Computed values

r²SCAN predicts that Sc2PdZn (space group P4/mmm) has a resistivity–mean free path product along the worst axis of 12.7 ×10⁻¹⁶ Ω m². r²SCAN gives Pt3Ga (space group P4/mbm) a rigidity modulus of 70 GPa and a Young's modulus E of 191 GPa. HSE06 with spin–orbit coupling predicts that electrons in cubic Rb2TiF6 (space group Fm-3m) (remark: The electrons are so heavy that they may hop rather than move in bands, which the calculation assumes) has a Seebeck coefficient at 900 K and a carrier concentration of 1e+18 cm⁻³ of -902 uV/K, a Seebeck coefficient at 900 K and a carrier concentration of 1e+19 cm⁻³ of -704 uV/K, a Seebeck coefficient at 900 K and a carrier concentration of 1e+20 cm⁻³ of -505 uV/K and a Seebeck coefficient at 900 K and a carrier concentration of 1e+21 cm⁻³ of -305 uV/K. r²SCAN gives the (10-12) surface of strontium hexaaluminate (SrAl12O19) (terminated by O (out of AlO) over half a layer of Al, AlO, O, 3 Al, Al2O8, O, 5 O, Sr, Al (out of AlO) and Al3O2) an occupied surface-state energy referenced to the valence band top of 1.83 eV, an onset of empty surface states below the bulk CB edge of 2.03 eV and a mean tensile surface stress (τ_11 + τ_22)/2 of 0.5 N/m. r2SCAN+rVV10 with HSE06 band edges predicts that R-3m Tl2O(0001) on R-3m KErS2(0001) (remark: 4f levels left out) has a valence-band offset (film minus the substrate) of -0.894 eV and a conduction-band offset (film minus the substrate) of -3.13 eV. r²SCAN predicts that D019 MoRh3 (space group P63/mmc) has a superconducting gap parameter Δ of 0.16 meV, a relative variation of the superconducting energy gap Δ of 36 %, a λ_L of 48 nm, a coherence length ξ of 340 nm, a γ (with electron-phonon mass enhancement) of 12 mJ/(K² mol of formula units) and a spin-summed density of states at the Fermi energy of 0.85 per eV per atom. r2SCAN+U gives Ba7MnFe6F34 (space group C2/m) an energy above the convex hull of 0.0 meV atom⁻¹ and a calculated density of 4.52 g/cm^3. r2SCAN+rVV10 shifted to the HSE06 gap predicts that CdAl2I8 (space group C2/m) has a direct absorption onset at α = 1 μm⁻¹ of 3.48 eV, a calculated absorption threshold measured from the band-gap energy of 0.21 eV, a direct absorption onset at α = 10 μm⁻¹ of 3.79 eV, an α at 589 nm (direct transitions only) of 0.00 per μm and an ideal solar cell efficiency η (thickness L = 0.5 μm, direct absorption) of 1.4 %. r2SCAN with HSE06's shift gives amorphous Si69H20N11 at 2.355 g/cm³ (remark: a learned potential made the glass; this method failed a lab check: refractive index) an index of refraction at 633 nm of 3.724. r²SCAN predicts that Ba6Lu2Mo3O18 (space group R-3m) has an energy separation ΔE to the next valence band of 0.00 eV. r2SCAN+rVV10 predicts that AuBi2As (space group R-3m) has an enthalpy of formation of 0.03 eV/atom. r²SCAN predicts that Ca2Pt3Cu (space group P6_3/mmc) has a reflectance dip wavelength of 550 nm and a dip reflectance of 51 %. SevenNet-l3i5 (machine-learned potential) gives Fe2CuCo2NiCd2 (space group P-4m2) (remark: doubtful: it relaxed to a cell whose proportions differ from the given one's by over 8%) a shear modulus (VRH average) of 22.85 GPa, a VRH-averaged elastic modulus E of 64.77 GPa, a second-order elastic constant C11 of 169.6 GPa, a second-order elastic constant C12 of 95.36 GPa, a second-order elastic constant C13 of 138.5 GPa and a second-order elastic constant C33 of 149.3 GPa. PET-OMAD-S (machine-learned potential) predicts that Ti3Ta2NbW3Al3 (space group Cmm2) has a polycrystalline shear wave velocity of 2.631 km s⁻¹ and a Θ_D (elastic) of 346.3 K. r2SCAN shifted to the HSE06 gap predicts that Na2PbV2O7 (space group R32) has a RI (long-wavelength limit) of 1.84, a high-frequency dielectric constant ε_∞ of 3.39, an index of refraction at 589 nm of 1.90, a static electronic birefringence of 0.052, an optical birefringence at 589 nm of 0.054 and a reciprocal dispersive power of 20. r2SCAN+rVV10 with HSE06 band edges gives ZrSeS/PtSeTe bilayer (remark: unreliable, as it has next to no gap; this method failed a lab check: barrier for holes) a valence-band offset (bottom layer minus the top layer) of 1.21 eV. r²SCAN predicts that La3Mg4Al2 (space group C2/m) has a bare Drude plasma energy of 2.66 eV, a smallest principal Drude plasma energy ħω_p of 2.19 eV, an energy of the lowest-lying plasmon of 11.28 eV, a plasmonic FOM (−Re ε/Im ε) at 633 nm of 0.24, an absorptance averaged over the solar spectrum in the opaque limit of 39 % and a luminous transmittance of a 10 nm thick film of 23 %. r²SCAN predicts that ZrNbMn (space group I4mm) has a L* of 81, a CIELAB a* (+ red, − green) of 3, a yellowness (b*) of 4 and a C* value in CIELAB color space of 5. r²SCAN predicts that Ba4SrO5 (space group I4/m) has a rigidity modulus of 39.7 GPa, a Young's modulus E of 102 GPa, a ν of 0.28, a calculated density of 5.82 g/cm^3, a bulk modulus B of 77.6 GPa and an elastic anisotropy (universal index) of 0.03. r2SCAN+U predicts that molybdic oxide (space group P2/c) has a net spin moment of 0.00 μB per atom. r2SCAN with spin–orbit coupling gives Ag2HgSnTe2Se2 (space group Fmm2) (remark: The undoped crystal's own electrons and holes change the coefficient by 10 μV/K or more up to 10¹⁹ per cm³ at 300 K, up to 10²⁰ at 600 K and up to 10²⁰ at 900 K, and the second set's often at heavier doping and lower temperature too. Those values, of which some even have their sign reversed, hang on the overlap, and on giving electrons and holes the same relaxation time. r2SCAN can close a real gap. HSE06 gives these bands a gap of 0.12 eV) an intrinsic σ/τ along the a axis at room temperature of 1.7 ×10¹⁸ per Ω m s, an intrinsic σ/τ along the a axis at 600 K of 4.8 ×10¹⁸ per Ω m s, an intrinsic σ/τ along the a axis at 900 K of 9.4 ×10¹⁸ per Ω m s, a relaxation-time-normalized electrical conductivity of the undoped crystal parallel to the b axis at room temperature of 0.82 ×10¹⁸ per Ω m s, a relaxation-time-normalized electrical conductivity of the undoped crystal parallel to the b axis at 600 K of 2.3 ×10¹⁸ per Ω m s and a relaxation-time-normalized electrical conductivity of the undoped crystal parallel to the b axis at 900 K of 4.3 ×10¹⁸ per Ω m s. PBEsol predicts that ScFeC2 (space group Amm2) (on the lattice of ErFeC2) has a B_0 of 120 GPa. HSE06 gives Sr2Pd4ZnPb3 (space group P-4m2) (remark: without LO-TO splitting) a highest Γ-point phonon frequency of 172 cm-1. PBEsol gives the (100) YAu surface (space group Cmcm) (9.2 Å slab) a DOS near E_F (about ±0.2 eV) of 0.660 states/eV per atom.